First-principles data

According to HSE, rhombohedral MgVO2 (#166) has a unit-cell volume (hexagonal axes) of 114.8 Å³ and a number of formula units Z of 3.